compound & space group & method & cell volume V [Å³] & number of formula units Z \\
\hline
Mn2Pd3Au3 intermetallic & #47 & HSE06 hybrid DFT & 128.5 & 1 \\